We ran r2SCAN+rVV10 with HSE06 band edges on tetragonal cadmium tin phosphide (110) grown on silica (100) (P4<sub>1</sub>2<sub>1</sub>2) and found that its valence offset (film less substrate) is 3.40 eV and its conduction offset (film less substrate) is -2.95 eV.
We ran r2SCAN+rVV10 with HSE06 band edges on orthorhombic sodium tetrafluoroaluminate (010) grown on rhombohedral Sb<sub>2</sub>Te<sub>2</sub>Se (0001) and found that its valence offset (film less substrate) is -5.12 eV and its conduction offset (film less substrate) is 3.97 eV.